Computed values

r2SCAN+rVV10 gives CsNbSBr4 in C2 an energy above hull of 27 meV/atom, a cohesive energy of 3.72 eV/atom and a density of 4.25 g/cm³.